First-principles data

PBEsol predicts that AlB₃P₂Sb₂ (Cmm2) has a conventional cell volume (16 atoms) of 268.8 Å³.
r2SCAN gives Fe₃Ni₁₂Si (P4/mmm) a volume of the unit cell (Z = 1) of 172.0 Å³ and a volume per atom of 10.75 Å³.
r2SCAN+U gives Rb₂CoO₃ (Cmcm) a unit cell volume (Z = 4) of 477.6 Å³.
PBEsol predicts that GeO₂ (C2/m) has a volume of the unit cell (Z = 6) of 178.2 Å³.
r2SCAN gives beta-Mg3As2 (P-3m1) a cell volume V (5 atoms) of 105.5 Å³ and a volume per atom of 21.10 Å³.
r2SCAN predicts that BaCoIrP₂ (I4̄m2) has a unit cell volume of 188.2 Å³ and a number of formula units Z of 2.
rev-vdW-DF2 gives Al2SeS (P-3m1) a unit cell volume of 188.2 Å³, a number of atoms in the cell of 8 and a volume per atom of 23.53 Å³.
rMS-RPBEl predicts that Ba₂Au₃Si (Pmm2) has a cell volume (6 atoms) of 169.1 Å³.